[r2SCAN+rVV10] FrCdSbTe3 (P2_1/m): Te 5s-band center vs. VBM (occupied states) = -10.49 eV, Te 5p orbital occupancy per atom = 4.7, Te 5p-band center vs. VBM (occupied states) = -1.81 eV
[hybrid DFT (HSE06)] hexagonal MoTe2, V(Te): zero-phonon line (ZPL) for hole capture at q = -1 = 0.63 eV, reorganization energy for hole capture by the q = -1 defect = 0.10 eV, average vibrational quantum for hole capture by a center of charge -1 = 18 meV, lower limit of the Huang-Rhys parameter for hole capture at q = -1 = 5.5, classical activation energy for non-radiative capture of a hole by the defect with charge -1 = 0.75 eV, peak emission energy E_em for hole capture at charge -1 (if radiative) = 0.54 eV
[r2SCAN+rVV10] CuPdS6 (P-1): density of states at the Fermi energy = 0.24 per eV per atom
[DFT (r2SCAN)] YNi2Cu10 (Fmmm): unscreened plasma frequency = 4.48 eV, rms electron group velocity at E_F = 4.59 ×10⁵ m/s, product of resistivity and mean free path = 12.2 ×10⁻¹⁶ Ω m², ħω_p,min = 4.09 eV, highest plasma frequency ω_p in any direction = 4.89 eV, ρλ product along the best axis = 10.5 ×10⁻¹⁶ Ω m²